First-principles data

formula	space group	case	functional	remark	result
V2AlC MAX phase	P63/mmc	-	r2SCAN	-	temperature coefficient of resistivity at room temperature 0.46 % per K; specific electrical resistance at 77 K 1.1 μΩ·cm; electrical resistivity ρ at room temperature of a 8 nm wire oriented along the most favourable of the three axes 22 μΩ·cm; current-weighted electron mean free path at room temperature 7.0 nm; Drude scattering time τ at room temperature 16 fs; electronic thermal conductivity from the Wiedemann–Franz law at room temperature 40 W/m-K
Ti6BaO12	P-1, triclinic	-	r²SCAN+U	-	mh* at 9° from [110] 3.4 m_e; effective hole mass along a direction tilted 6° from the normal to the a–b plane 18 m_e; mh* at 7° from [1−10] 30 m_e
a-Y0.73Si0.15Zr0.12O1.052N0.389	-	-	r²SCAN+rVV10	a learned potential made the glass	density (d) 4.892 g/cm^3; Young's modulus 118.984 GPa; mean number of nearest neighbours around a cation 5.717; bond length (mean) 2.230 angstrom; E_form -3.110 eV per atom
Ba2Bi2O2S3	C2/m	at 300 K	r²SCAN+rVV10	-	frequency below which phonons contribute 50% of κL in 100 nm grains 56 cm⁻¹; frequency below which phonons contribute 90% of κL in 100 nm grains 218 cm⁻¹
BiCs3O3	P2_13, cubic	(110) face, top layer O, then CsO2	r²SCAN+rVV10	-	surface energy 0.33 J m⁻²
HfS2Cl2	C2/m, monoclinic	-	r²SCAN+rVV10	-	mh* at 2° from [101] 0.85 m_e; hole effective mass along [10−1] 6.7 m_e
Ba8As5Se	I-4, tetragonal	(110) face, top layer a half-occupied layer of Se, then Ba	r²SCAN+rVV10	-	γ_avg 0.74 J m⁻²; mean surface stress (fxx + fyy)/2 (tension positive) -0.1 N/m
KInC2O6	R-3, rhombohedral	-	r2SCAN	-	valence-band hole effective mass within the ab plane 3.9 m_e; mh* (∥ c) 43 m_e
Ag7MgSr2	P-4m2, tetragonal	-	r2SCAN	-	ΔHf -0.16 eV per atom
hexagonal Ge2Bi2Te5	P-3m1, trigonal	neutral Te monovacancy (next to 3 Ge), supercell size: 36 atoms	rVV10	-	computed gap between the highest occupied and lowest unoccupied levels 0.016 eV
Pd3Au2Zn	Cmmm	-	r2SCAN	-	zz component of the Zn electric-field-gradient tensor in its principal axis system 2.52 ×10²¹ V/m²; electric field gradient asymmetry η at the zinc nucleus 0.33; abs(CQ) for Zn 7.44 MHz; highest ν_NQR(Zn) 2.19 MHz
AuRa2	Pnnm, orthorhombic	-	r2SCAN	-	zz component of the Ra electric-field-gradient tensor in its principal axis system 13.0 ×10²¹ V/m²; electric field gradient asymmetry η at the radium nucleus 0.77